Simulation summary

formula & symmetry & theory & result \\
\hline
Ni₅MgAs & P4/mmm, tetragonal & LDA & cell volume V (Z = 1) 82.11 Å³ \\
ZnPb₄SeTe₄ & Imm2, orthorhombic & PBEsol & cell volume V 806.1 Å³; number of formula units Z 2 \\
SbVN₂Cl₂ & R3m, rhombohedral & PBE+D3(BJ) & cell volume V (hexagonal axes, 18 atoms) 292.1 Å³ \\
KPt₄Ga₈ & I4/m, tetragonal & PBE & cell volume V (Z = 2) 549.9 Å³ \\
TiSi (titanium monosilicide) & P4/mmm, tetragonal & GAM & cell volume V 26.38 Å³; number of atoms in the cell 2 \\
NaLi₂TlTe₃ & P4/mmm, tetragonal & MACE-MPA-0 (machine-learned potential) & cell volume V (7 atoms) 234.4 Å³ \\
BSeCl & C2/m & r2SCAN+rVV10 & cell volume V (12 atoms) 286.6 Å³ \\
In₃AlGa₂P₃As₃ & P31m, trigonal & GFN1-xTB (tight binding) & cell volume V (Z = 1) 288.9 Å³; volume per atom 24.07 Å³ \\
TaPtAl2 & I4/mmm & PBEsol & cell volume V (8 atoms) 123.9 Å³ \\
Cs2InYBr6 & Fm-3m & PBEsol & cell volume V 1596 Å³; number of formula units Z 4 \\
Ta₅WCr₄ & P4/mmm, tetragonal & PBEsol & cell volume V (10 atoms) 148.4 Å³; volume per atom 14.84 Å³ \\
AuSbAsCl & R3m, rhombohedral & PBE & cell volume V (hexagonal axes, Z = 3) 305.7 Å³ \\
Ag2GaBS4 & I-4 & r2SCAN & cell volume V 300.3 Å³; number of formula units Z 2; volume per atom 18.77 Å³ \\
Cs₂Sc₄O₇ & C2/m, monoclinic & r2SCAN+rVV10 & cell volume V 392.6 Å³; number of formula units Z 2; volume per atom 15.10 Å³ \\
KPb₂Cl₅ (potassium lead chloride) & P2₁/c, monoclinic & BLYP & cell volume V 1127 Å³; number of atoms in the cell 32 \\
TaMoRh₈ & Cmmm, orthorhombic & HSE06 & cell volume V (20 atoms) 281.7 Å³; volume per atom 14.08 Å³ \\
Mn₂N (dimanganese nitride) & P6₃/mmc, hexagonal & vdW-DF-C09 & cell volume V (6 atoms) 51.42 Å³ \\
ZrTi2Pd & P4/mmm & r2SCAN+rVV10 & cell volume V (Z = 1) 70.06 Å³ \\
BaCe₂Se₃ & P-3m1, trigonal & MACE-MPA-0 (machine-learned potential) & cell volume V 177.3 Å³; number of atoms in the cell 6 \\
rock-salt lead selenide & - & HSE06 & cell volume V (Z = 4) 235.0 Å³ \\
LiVSiO₄ & Cmcm, orthorhombic & r2SCAN+U+rVV10 & cell volume V 269.9 Å³; number of atoms in the cell 28 \\
Cu₃AuZn & C2/c, monoclinic & r2SCAN & cell volume V 263.0 Å³; number of atoms in the cell 20 \\
ScAg₂In & Fm-3m, cubic & r2SCAN+rVV10 & cell volume V 301.4 Å³; number of atoms in the cell 16 \\
Ti₃CoPd₂Ge₃ & Amm2, orthorhombic & PBE & cell volume V (Z = 2) 273.2 Å³ \\